Calculated properties

Crystal & Symmetry & Functional & Unit cell volume [Å³] & Number of atoms in the cell & Volume per atom [Å³] \\
\hline
LuSc2N3 & Immm & MACE-MPA-0+D3(BJ) (machine-learned potential) & 142.5 & 12 & 11.88 \\
Sc6SnTe4S & C2/m & DFT-LDA & 540.8 & 24 & 22.53 \\